At the DFT-r2SCAN level, tetragonal CsKO7U2 [No. 123] shows a Cs 5p orbital occupancy per atom of 5.9, a normalized first moment of the occupied Cs 5p projected density of states about the VBM of -6.96 eV, a K 3p orbital occupancy per atom of 6.0, a normalized first moment of the occupied K 3p projected density of states about the VBM of -11.99 eV, a U 6d orbital occupancy per atom of 1.7 and a normalized first moment of the occupied U 6d projected density of states about the VBM of -3.38 eV.
According to r2SCAN+rVV10, SrO (001) covered by TiN (001) (remark: this method failed a lab check: a work of adhesion's change between two substrates) has a work of separation of 0.76 J m-2, a work of adhesion (limited to the metal's work of cohesion) of 0.76 J m-2 and a contact angle (CA) of 125 °.
According to DFT-HSE06, Mg2C3 [C2/m] has a theoretical VBM–CBM gap of 2.4 eV.
According to DFT-r2SCAN, rhombohedral AuCuO2 [No. 166] has a net magnetization of 0.0 Bohr magnetons per atom.